DFT results

r2SCAN gives the 119Sn Mössbauer spectrum of HfZr2Sn2 (P4/mbm) a Sn Mössbauer isomer shift with respect to CaSnO3 or SnO2 of 1.69 mm/s, a Mössbauer quadrupole splitting of tin of -0.78 mm/s, an electric field gradient V_zz at Sn of 9.10 ×10²¹ V/m² and a Sn-site field-gradient asymmetry parameter of 0.41.
r2SCAN gives the 119Sn Mössbauer spectrum of Mg5Sn2 (Ibam) a Sn Mössbauer isomer shift with respect to CaSnO3 or SnO2 of 1.99 mm/s, a Mössbauer quadrupole splitting of tin of 0.38 mm/s, an electric field gradient V_zz at Sn of -4.21 ×10²¹ V/m² and a Sn-site field-gradient asymmetry parameter of 0.70.
r2SCAN+rVV10 gives the 119Sn Mössbauer spectrum of LiSn(NH2)3 (P21/c) a Sn Mössbauer isomer shift with respect to CaSnO3 or SnO2 of 2.30 mm/s, a Mössbauer quadrupole splitting of tin of 2.49 mm/s, an electric field gradient V_zz at Sn of -30.0 ×10²¹ V/m² and a Sn-site field-gradient asymmetry parameter of 0.09.
r2SCAN predicts that the 119Sn Mössbauer spectrum of PtSnS (P213) has a Sn Mössbauer isomer shift with respect to CaSnO3 or SnO2 of 1.93 mm/s, a Mössbauer quadrupole splitting of tin of -1.89 mm/s, an electric field gradient V_zz at Sn of 22.8 ×10²¹ V/m² and a Sn-site field-gradient asymmetry parameter of 0.00.
r2SCAN gives the 119Sn Mössbauer spectrum of Hf4SnSi (P4/mcc) a Sn Mössbauer isomer shift with respect to CaSnO3 or SnO2 of 1.68 mm/s, a Mössbauer quadrupole splitting of tin of -1.32 mm/s, an electric field gradient V_zz at Sn of 15.9 ×10²¹ V/m² and a Sn-site field-gradient asymmetry parameter of 0.00.
r2SCAN gives the 119Sn Mössbauer spectrum of SrCa2Ag2Sn2 (R-3m) a Sn Mössbauer isomer shift with respect to CaSnO3 or SnO2 of 1.74 mm/s, a Mössbauer quadrupole splitting of tin of -0.08 mm/s, an electric field gradient V_zz at Sn of 0.91 ×10²¹ V/m² and a Sn-site field-gradient asymmetry parameter of 0.00.
r2SCAN predicts that the 119Sn Mössbauer spectrum of AgAu6Sn (P-6m2) has a Sn Mössbauer isomer shift with respect to CaSnO3 or SnO2 of 2.08 mm/s, a Mössbauer quadrupole splitting of tin of -0.35 mm/s, an electric field gradient V_zz at Sn of 4.23 ×10²¹ V/m² and a Sn-site field-gradient asymmetry parameter of 0.00.
r2SCAN predicts that the 119Sn Mössbauer spectrum of Ca2Rh4SnSb3 (P-4m2) has a Sn Mössbauer isomer shift with respect to CaSnO3 or SnO2 of 1.64 mm/s, a Mössbauer quadrupole splitting of tin of 1.18 mm/s, an electric field gradient V_zz at Sn of -14.2 ×10²¹ V/m² and a Sn-site field-gradient asymmetry parameter of 0.00.
r2SCAN+rVV10 gives the 119Sn Mössbauer spectrum of Na3Pu3SnSe8 (R-3m) a Sn Mössbauer isomer shift with respect to CaSnO3 or SnO2 of 1.84 mm/s, a Mössbauer quadrupole splitting of tin of 0.17 mm/s, an electric field gradient V_zz at Sn of -2.08 ×10²¹ V/m² and a Sn-site field-gradient asymmetry parameter of 0.00.
r2SCAN predicts that the 119Sn Mössbauer spectrum of SnB12H12 (C2/c) has a Sn Mössbauer isomer shift with respect to CaSnO3 or SnO2 of 4.34 mm/s, a Mössbauer quadrupole splitting of tin of -0.41 mm/s, an electric field gradient V_zz at Sn of 4.96 ×10²¹ V/m² and a Sn-site field-gradient asymmetry parameter of 0.13.
r2SCAN+rVV10 predicts that the 119Sn Mössbauer spectrum of NH4Sn(C2O4)F (P21/c) has a Sn Mössbauer isomer shift with respect to CaSnO3 or SnO2 of 3.42 mm/s, a Mössbauer quadrupole splitting of tin of 1.96 mm/s, an electric field gradient V_zz at Sn of -23.3 ×10²¹ V/m² and a Sn-site field-gradient asymmetry parameter of 0.29.
r2SCAN+rVV10 predicts that the 119Sn Mössbauer spectrum of Cs3Np3SnS8 (R-3m) has a Sn Mössbauer isomer shift with respect to CaSnO3 or SnO2 of 2.55 mm/s and a Mössbauer quadrupole splitting of tin of 0.02 mm/s.
r2SCAN predicts that the 119Sn Mössbauer spectrum of La4CoSnSb (Cmcm) has a Sn Mössbauer isomer shift with respect to CaSnO3 or SnO2 of 1.86 mm/s, a Mössbauer quadrupole splitting of tin of 0.31 mm/s, an electric field gradient V_zz at Sn of -3.70 ×10²¹ V/m² and a Sn-site field-gradient asymmetry parameter of 0.13.
r2SCAN predicts that the 119Sn Mössbauer spectrum of ScSnF7 (P21) has a Sn Mössbauer isomer shift with respect to CaSnO3 or SnO2 of -0.39 mm/s, a Mössbauer quadrupole splitting of tin of 0.47 mm/s, an electric field gradient V_zz at Sn of -5.61 ×10²¹ V/m² and a Sn-site field-gradient asymmetry parameter of 0.08.
r2SCAN+rVV10 predicts that the 119Sn Mössbauer spectrum of Rb2Cd3Sn2S8 (P-1) has a Sn Mössbauer isomer shift with respect to CaSnO3 or SnO2 of 1.35 mm/s, a Mössbauer quadrupole splitting of tin of -0.84 mm/s, an electric field gradient V_zz at Sn of 9.49 ×10²¹ V/m² and a Sn-site field-gradient asymmetry parameter of 0.66.
r2SCAN+rVV10 gives the 119Sn Mössbauer spectrum of LaCuSnTeSe2 (Cmcm) a Sn Mössbauer isomer shift with respect to CaSnO3 or SnO2 of 3.85 mm/s, a Mössbauer quadrupole splitting of tin of -0.25 mm/s, an electric field gradient V_zz at Sn of 2.65 ×10²¹ V/m² and a Sn-site field-gradient asymmetry parameter of 0.89.